Computed values

At the rigid-ion Morse (force field) level, ordered Mg0.5Zn0.5O [P3m1, no. 156] shows a volume of the conventional unit cell (4 atoms) of 47.37 Å³.
At the r²SCAN level, Ti2Sc2O5S2 [I4/mmm, no. 139] shows a cell volume (22 atoms) of 301.2 Å³.